{"formula": "orthorhombic La2Au3Ga", "sg": "Imm2, no. 44", "xc": "r²SCAN", "states at the Fermi level [per eV per atom]": 0.71}
{"formula": "tetragonal Pd5CdSe", "sg": "P4/mmm, no. 123", "case": "using the Pd5InSe cell parameters", "xc": "LDA", "density of states within about 0.2 eV of the Fermi level [states/eV per atom]": 0.304}
{"formula": "tetragonal BaSrCu4O4", "sg": "I-4m2, no. 119", "xc": "r2SCAN+U", "volume [Å³/atom]": 15.5}
{"formula": "orthorhombic Y2Mg3In4", "sg": "Cmce, no. 64", "xc": "r²SCAN", "computed band gap [eV]": 0.00}
{"formula": "Pd3Al", "sg": "I4/mcm", "xc": "GGA-PBEsol", "density of states within about 0.4 eV of the Fermi level [states/eV per atom]": 0.584}
{"formula": "BaPaPN4", "sg": "P21/m", "xc": "r²SCAN", "electrons per atom (filled shells, Ba 5p)": 5.9, "band centre from the valence band top (filled shells, Ba 5p) [eV]": -12.04, "electrons per atom (filled shells, Pa 6d)": 1.8, "band centre from the valence band top (filled shells, Pa 6d) [eV]": -3.38, "electrons per atom (filled shells, Pa 5f)": 1.5, "band centre from the valence band top (filled shells, Pa 5f) [eV]": -1.72}
{"formula": "orthorhombic Y3Cu4Ga4", "sg": "Immm, no. 71", "xc": "r²SCAN", "permittivity at 633 nm (ε1)": -3.1, "permittivity at 633 nm (ε2)": 12}
{"formula": "trigonal SrZn2P2(0001)/orthorhombic RuGa2(001) stack", "xc": "r2SCAN+rVV10 with HSE06 band edges", "valence offset (film less substrate) [eV]": -0.93, "conduction offset (film less substrate) [eV]": -0.08}
{"formula": "triclinic V2O3F3", "sg": "P1, no. 1", "xc": "r2SCAN+U", "elastic constant (C24) [GPa]": -20.8, "elastic constant (C25) [GPa]": 2.4, "elastic constant (C26) [GPa]": -0.2, "elastic constant (C34) [GPa]": -2.7, "elastic constant (C35) [GPa]": -8.2, "elastic constant (C36) [GPa]": -10.5}
{"formula": "B2 ScIr", "sg": "Pm-3m", "case": "holes", "xc": "HSE06 + spin-orbit coupling", "highest power factor over relaxation time (300 K) [×10¹⁰ W/(m K² s)]": 14, "highest power factor over relaxation time (600 K) [×10¹⁰ W/(m K² s)]": 39, "highest power factor over relaxation time (900 K) [×10¹⁰ W/(m K² s)]": 63}
{"formula": "L12 MnNi3", "sg": "Pm-3m, no. 221", "case": "biaxial ε_∥ = -1.6%, (001) plane", "xc": "HSE06", "computed band gap [eV]": 0.00, "experiment": "unstrained MnNi3 (ordered fcc, Pm-3m): band gap 0 eV (metallic, no gap)"}
{"formula": "rhombohedral Ca4MgGa2", "sg": "R-3m, no. 166", "xc": "r²SCAN", "width of hyperbolic range [eV]": 0.00, "mean interband ε2 from 800 to 2500 nm": 27}
{"formula": "monoclinic Ba6Zn2N", "sg": "P2_1/c, no. 14", "xc": "r²SCAN", "site moments (N) [μB]": 0.03}
{"formula": "tetragonal La2MgPt3Zn4", "sg": "P-4m2, no. 115", "xc": "r²SCAN", "shear modulus [GPa]": 27.3, "Young's modulus [GPa]": 74.8, "Poisson ratio": 0.37, "density [g/cm³]": 9.68, "hydrostatic bulk modulus [GPa]": 97.7, "universal anisotropy index": 0.48}
{"formula": "monoclinic Tl3LaCl6", "sg": "P2_1/c, no. 14", "xc": "r2SCAN+rVV10", "energy of formation [eV/atom]": -1.83}
{"formula": "hexagonal CoGa2Al6", "sg": "P-62m, no. 189", "xc": "r²SCAN", "plasma energy [eV]": 6.5, "root mean square Fermi speed [×10⁶ m/s]": 0.98, "coupling weighted logarithmic mean phonon energy [meV]": 9.8, "coupling weighted root mean square phonon energy [meV]": 17, "lambda times mean square phonon energy [meV²]": 210, "phonon energy below which half of lambda lies [meV]": 7.3}
{"formula": "rhombohedral Po", "xc": "HSE03", "bulk modulus [GPa]": 51}
{"formula": "tetragonal Ti5AgZn4", "sg": "P4/mmm, no. 123", "xc": "r²SCAN", "shear modulus [GPa]": 62.7, "Young's modulus [GPa]": 159, "Poisson ratio": 0.27, "density [g/cm³]": 6.44, "hydrostatic bulk modulus [GPa]": 116, "universal anisotropy index": 1.2}
{"formula": "monoclinic Ni4PdCu3", "sg": "P2/c, no. 13", "xc": "r²SCAN", "site moments (Pd) [μB]": 0.12}
{"formula": "tetragonal Hf2ZrPd2", "sg": "P4/mbm, no. 127", "xc": "r²SCAN", "nearest neighbours (Hf–Pd) [Å]": 2.76, "nearest neighbours (Zr–Pd) [Å]": 3.03}
{"formula": "rhombohedral BaMn3(CO3)4", "sg": "R32, no. 155", "xc": "r2SCAN+U", "largest spin moment within a sphere [μB]": 4.24}
{"formula": "cubic Ra2PtCmO6", "sg": "Fm-3m, no. 225", "xc": "r²SCAN", "absorption of a small sphere in water (400 to 700 nm) [μm²/μm³]": 4.7, "absorption of a small sphere in water (700 to 1350 nm) [μm²/μm³]": 10}
{"formula": "orthorhombic Rb3P11", "sg": "Pbcn, no. 60", "xc": "r2SCAN+rVV10", "energy above hull [meV/atom]": 0.0, "cohesive energy [eV/atom]": 3.34, "density [g/cm³]": 2.46}
{"formula": "Fm-3m Al(100) on Pnma SrHfO3(010)", "xc": "r2SCAN+rVV10 with HSE06 band edges", "remark": "this method failed a lab check: a barrier's change between two metals on one substrate", "electron barrier [eV]": 1.42, "hole barrier [eV]": 4.32}